Computed values

r2SCAN meta-GGA predicts that Zn5Al4 [I4/mmm] has a volume of the conventional unit cell (Z = 2) of 274.5 Å³. r2SCAN meta-GGA gives Li2SnSe3 [Imm2] a volume of the conventional unit cell of 307.5 Å³, a number of atoms in the cell of 12 and a volume per atom of 25.62 Å³.